First-principles data

Crystal & Space group & System & Method & Remark & Result \\
\hline
In$_2$Ni$_4$Ir$_2$BC & I4/mmm & - & SOGGA & - & mean density of states in a window of roughly ±0.4 eV centred on E$_F$ 0.515 states/eV per atom; maximum zone-centre phonon frequency ω$_{max}$ of the modelled cell 881.6 cm^-1 \\
Ba2MgIrO6 & Fm-3m & - & DFT-PBEsol & not the ground state; doubtful & mean density of states in a window of roughly ±0.4 eV centred on E$_F$ 0.376 states/eV per atom \\
NiPt$_2$Sc & Cmmm & - & DFT (LDA) & - & mean density of states in a window of roughly ±0.4 eV centred on E$_F$ 0.844 states/eV per atom; max. atomic spin moment m$_s$ 0.000 μ_B \\
CuRu$_5$W$_2$ & Amm2 & - & N12 & - & mean density of states in a window of roughly ±0.4 eV centred on E$_F$ 0.802 states/eV per atom \\
CdCu$_2$SiS$_4$ & Aem2 & - & DFT-PBEsol & - & mean density of states in a window of roughly ±0.4 eV centred on E$_F$ 0.218 states/eV per atom; energy difference ΔE with respect to the I$\bar{4}$2m ordered configuration 120.8 meV/atom \\
AlTi$_3$C & R$\bar{3}$m & Cd on the Ti site, 1/21 substitution & DFT (LDA) & - & mean density of states in a window of roughly ±0.4 eV centred on E$_F$ 0.692 states/eV per atom \\
SnAu$_3$AgSb & Pmm2 & - & DFT-PBEsol & - & mean density of states in a window of roughly ±0.4 eV centred on E$_F$ 0.321 states/eV per atom; maximum zone-centre phonon frequency ω$_{max}$ of the modelled cell 143.4 cm^-1; E$_{mix}$ (ref. Ag$_4$SnSb and Au$_4$SnSb, both P4mm) -36.57 meV/atom \\
NpAs (neptunium arsenide) & Fm$\bar{3}$m & Ge on the As site, 1/16 substitution & DFT-PBEsol & - & mean density of states in a window of roughly ±0.4 eV centred on E$_F$ 3.145 states/eV per atom; spin polarization P close to the Fermi level 90.27 %; total spin moment m$_s$ of the cell 59.93 μ_B; max. atomic spin moment m$_s$ 3.360 μ_B \\